{"formula": "Ca3LaAs3", "sg": "R3c", "case": "interstitial H", "xc": "the study of a defect (r2SCAN+rVV10, against HSE06's band edges)", "defect's formation energy in mid-gap, under the growth that favours it [eV]": 1.11}
{"formula": "n = 2 Ruddlesden–Popper Sr3Ti2O7", "case": "Na_Sr", "xc": "the study of a defect (r2SCAN, against HSE06's band edges)", "defect's formation energy in mid-gap, under the growth that favours it [eV]": 0.35}
{"formula": "Ag2CuAsO4", "sg": "P1, triclinic", "case": "Fe_Ag", "xc": "the study of a defect (r2SCAN, against HSE06's band edges)", "defect's formation energy in mid-gap, under the growth that favours it [eV]": 1.56}
{"formula": "Ga3AlN4", "sg": "Cm", "case": "Co on Ga's site", "xc": "the study of a defect (r2SCAN, against HSE06's band edges)", "defect's formation energy in mid-gap, under the growth that favours it [eV]": 2.49}